First-principles data

We ran r2SCAN on CoHfGe (space group Pnma) ((001) plane strained biaxially by +2.4%) and found that its a-axis lattice constant is 6.599 Å, its b is 3.980 Å, its unit-cell edge length c is 6.976 Å, its D<sub>calc</sub> is 11.24 g/cm^3, its average distance from each atom to its closest neighbor is 2.499 Å and its d<sub>min</sub>(Co–first shell) is 2.398 Å.
We ran r2SCAN on SnCd<sub>4</sub>Se<sub>5</sub> (space group Imm2) and found that its ΔE<sub>f</sub> is -0.62 eV/atom.
When Hg<sub>2</sub>TeS (space group I-42d) is calculated with r2SCAN+rVV10, the modulus of rigidity (G) is 13.0 GPa, the Young's modulus E is 36.0 GPa, the transverse contraction ratio is 0.38, the D<sub>calc</sub> is 7.80 g/cm^3, the bulk modulus of elasticity is 51.0 GPa and the A^U is 1.3.
We ran HSE06 on Ni<sub>2</sub>Sc<sub>2</sub>Si (space group Immm) ((001) plane strained biaxially by -2.25%) and found that its lowest q = 0 optical phonon frequency ν<sub>opt</sub> (minus sign if imaginary) is 166.1 1/cm.
When Sn<sub>2</sub>NiAc (space group Cmcm) is calculated with r2SCAN, the density of electronic states at ε<sub>F</sub> is 0.45 per eV per atom.
When the ThCu<sub>2</sub>P<sub>2</sub> (0001)/HfS<sub>3</sub> (001) interface is calculated with r2SCAN+rVV10, the work of separation per unit area is 0.539 J m-2, the shortest interatomic distance across the interface is 2.46 Å and the dipole potential step across the interface is 0.164 eV.
When Cu<sub>2</sub>PdSr<sub>2</sub> (space group C2/m) is calculated with r2SCAN, the CIE L* is 75, the CIELAB a* is 2, the b* is 3 and the CIELAB chroma C* is 4.
When Cr<sub>8</sub>NiCu<sub>3</sub>S<sub>16</sub> (space group R3m) is calculated with r2SCAN, the bulk modulus B<sub>0</sub> is 94 GPa.
In experiments on GeS (Pnma), the thermal conductivity is 2 W/(m K) (single crystal, 298 K, approximate). When GeS (space group P2<sub>1</sub>/m) (at T = 300 K) is calculated with r2SCAN+rVV10, the κ<sub>L</sub> along a is 3.4 W/(m·K), the LTC along the b-axis is 7.9 W/(m·K) and the κ<sub>L</sub> along c is 2.1 W/(m·K).
We ran r2SCAN on PuCl<sub>3</sub> (space group P6<sub>3</sub>/m) and found that its magnetic moment per atom is 1.25 μB/atom.
When C<sub>7</sub>H<sub>8</sub>N<sub>4</sub>Te (space group P2<sub>1</sub>) (-3% (010) biaxial strain, out-of-plane dimension fixed) is calculated with mBEEF (remark: doubtful), the m<sub>e</sub>* is 4.88 m_e.
When AlInBeS<sub>4</sub> (space group I-4) is calculated with r2SCAN, the average QTAIM atomic volume of Be is 2.0 Å3, the average QTAIM atomic volume of In is 18.2 Å3, the average QTAIM atomic volume of Al is 5.3 Å3 and the average QTAIM atomic volume of S is 30.3 Å3.
When electron transport in Pb<sub>2</sub>HF<sub>10</sub>P (space group P-1) is calculated with HSE06 + SOC, the S (300 K, doping 1e+18 cm⁻³) is -730 μV K⁻¹, the S (300 K, doping 1e+19 cm⁻³) is -531 μV K⁻¹, the S (300 K, doping 1e+20 cm⁻³) is -333 μV K⁻¹ and the S (300 K, doping 1e+21 cm⁻³) is -140 μV K⁻¹.
When HfSn2 (space group Fddd) is calculated with r2SCAN, the density of electronic states at ε<sub>F</sub> is 0.35 per eV per atom.
We ran r2SCAN shifted to the HSE06 gap on Al<sub>4</sub>PbO<sub>7</sub> (space group Pmn2<sub>1</sub>) and found that its refractive index along the a axis at 589 nm is 1.76, its RI at 589 nm (along b) is 1.76 and its refractive index along the c axis at 589 nm is 1.74.
We ran r2SCAN on Au<sub>2</sub>Cs<sub>3</sub> (space group Pnma) and found that its ΔE<sub>f</sub> is -0.27 eV/atom.
We ran r2SCAN with HSE06 band edges on Cl on the O site in scheelite-type LaAsO<sub>4</sub> and found that its 300 K emission peak width (FWHM) for capture of a VBM hole by the -1 charge state is 0.74 eV.
When electron transport in SnTl<sub>2</sub>F<sub>6</sub> (space group P-3m1) is calculated with r2SCAN + SOC, the max. power factor/τ (T = 300 K) is 6.4 ×10¹⁰ W/(m K² s), the max. power factor/τ (T = 600 K) is 17 ×10¹⁰ W/(m K² s) and the max. power factor/τ (T = 900 K) is 31 ×10¹⁰ W/(m K² s).
We ran r2SCAN with HSE06 band edges on a H interstitial in CdMg<sub>5</sub>S<sub>6</sub> (space group C2/m) (in the growth environment that most promotes this defect) (remark: further charges may be stable) and found that its defect formation enthalpy with the Fermi energy at midgap is 1.89 eV.
When Pt5HgAl2 (space group Cmmm) is calculated with r2SCAN, the DOS within ~0.4 eV of E<sub>F</sub> is 0.197 states/eV per atom.
We ran r2SCAN+D3(BJ) on a two-dimensional crystal of Pt<sub>3</sub>V<sub>2</sub>Se<sub>5</sub>Te<sub>5</sub> (space group Cm) (1 ML) and found that its average distance from each atom to its closest neighbor is 2.523 Å, its thickness t measured between outermost atomic centres is 3.343 Å, its a-axis lattice constant is 3.723 Å and its b is 31.22 Å.
We ran r2SCAN on rhombohedral SbSiTe3 (space group R-3, no. 148) and found that its (∂E<sub>g</sub>/∂T)_V at 300 K is -0.26 meV/K, its band gap ZPR at fixed lattice parameters is -41 meV and its fixed-lattice el-ph ΔE<sub>g</sub>(300 K) including ZPR is -101 meV.
When antisite O on the N site in a-Hf<sub>2</sub>Si<sub>2</sub>N<sub>2</sub>O<sub>5</sub> (site-averaged, E<sub>F</sub> at the VBM, chemical potentials referenced to molecular O<sub>2</sub> and N<sub>2</sub>) is calculated with r2SCAN (remark: the same calculation in HSE06 failed its lab check in oxides; a learned potential made the glass), the defect formation energy (q = +1) is -4.41 eV, the defect formation energy (q = 0) is -1.53 eV and the defect formation energy (q = -1) is 1.49 eV.
When NiCrTe2 (space group P21/c) is calculated with r2SCAN+rVV10, the Cr spin moment magnitude (with SOC) is 3.11 Bohr magnetons.
We ran r2SCAN on the (10-10) surface of Ti3Co2Cu (space group P-3m1) (7.2 Å film) (remark: doubtful) and found that its surface energy σ is 2.45 J m-2.
When Al<sub>3</sub>NiCoIrZr<sub>3</sub> (space group P-62c) is calculated with mBEEF, the DOS within ~0.4 eV of E<sub>F</sub> is 0.500 states/eV per atom and the energy relative to the P-6 ordering is 3.863 meV atom⁻¹.
We ran HISS on neutral antisite In on the Rb sublattice in In<sub>4</sub>Rb (space group I4/mmm) (calculated in a cell of 25 atoms) and found that its DOS within ~0.4 eV of E<sub>F</sub> is 0.300 states/eV per atom.
When a chemically disordered alloy of Sn<sub>x</sub>Si<sub>1−x</sub>O<sub>2</sub> (x = 0.619) (space group P4<sub>2</sub>/mnm) is calculated with HSE06, the calculated band gap with SOC is 3.52 eV and the calculated band-gap bowing is 4.92 eV.
When SrLaPd4 (space group F-43m) is calculated with r2SCAN, the N_4d(E<sub>F</sub>) of Sr in states/(eV·Sr atom) is 0.34, the N_5d(E<sub>F</sub>) of La in states/(eV·La atom) is 0.88, the N_4f(E<sub>F</sub>) of La in states/(eV·La atom) is 0.061 and the N_4d(E<sub>F</sub>) of Pd in states/(eV·Pd atom) is 0.31.
When ZnCaOS (space group Pnma) is calculated with r2SCAN (remark: without LO-TO splitting), the highest-frequency Γ mode without LO–TO splitting is 612 1/cm.
We ran r2SCAN+rVV10 on C<sub>6</sub>H<sub>6</sub>Br<sub>2</sub>Cl<sub>2</sub>CuN<sub>4</sub> (space group C2/c) and found that its ΔE to next VB (same spin) is 0.00 eV.
We ran r2SCAN+rVV10 and HSE06 on C2H6MnO6P2 (space group P-1) and found that its centre of the most intense infrared absorption band is 2890 1/cm, its integrated IR intensity (strongest peak) is 5199 km/mol, its total infrared intensity is 12445 km/mol and its highest polar LO phonon frequency is 3099 1/cm.